{"formula": "orthorhombic Ba2InAlSe5", "sg": "Cmc2_1", "xc": "r²SCAN+rVV10", "elastic constant C11 [GPa]": 88.7, "elastic constant C12 [GPa]": 36.6, "elastic constant C13 [GPa]": 28.5, "elastic constant C22 [GPa]": 41.2, "elastic constant C23 [GPa]": 36.2, "elastic constant C33 [GPa]": 61.8}